DFT results

formula, space group, case, method, remark, result
Co-Pt-Zn compound Co2Pt3Zn, No. 123, -, r2SCAN, -, shear modulus μ 88.3 GPa; modulus of elasticity in tension 233 GPa; transverse contraction ratio 0.32; mass density 15.6 g cm⁻³; hydrostatic bulk modulus 217 GPa; universal anisotropy 0.91
Ba-Ga-Al compound Ba2Ga5Al3, No. 72, -, r2SCAN, -, unscreened free-carrier plasma energy ħω_p 3.94 eV; lowest principal unscreened plasma frequency 2.40 eV; position of the lowest plasmon resonance 12.02 eV; opaque-surface solar absorptance α_sol 39 %; visible light transmittance of a 10 nm film 15 %; width of the photon-energy range with hyperbolic dispersion 0.00 eV
K2ZnGe2O6, No. 20, "Al_Zn defect, on 1 of 4 sublattice sites", PBEsol, -, substitution energy -2.25 eV
CaZnOSe, No. 29, -, r²SCAN+SOC, -, SOC-induced valence-band spin splitting 19 meV; VB spin-splitting coefficient α 0.24 eV Å; conduction-band spin splitting 0.00 meV
Y10Ge3Te3, No. 189, -, r2SCAN, -, "volume dependence of the magnetic moment, ∂ln m/∂ln V 2.07; hydrostatic bulk modulus 69.3 GPa"
Zr3Co2Si4 (zirconium cobalt silicide), No. 12, -, r2SCAN, -, elastic constant C11 263 GPa; elastic constant C12 127 GPa; elastic constant C13 84.4 GPa; elastic constant C22 295 GPa; elastic constant C23 82.7 GPa; elastic constant C33 327 GPa
Cs2Ac2ZrSe6 (cesium actinium zirconium selenide), No. 12, "Ac_Cs defect, at the defect's most favorable μ limit", r²SCAN+rVV10 with HSE06 band edges, further charges may be stable, defect formation energy at the valence band maximum (q = +2) -2.15 eV; defect formation energy at the valence band maximum (q = +1) -0.06 eV
Be2Zn3SSe4, No. 160, at 2 gigapascals, r²SCAN+rVV10, -, calculated minimum direct band gap 2.598 eV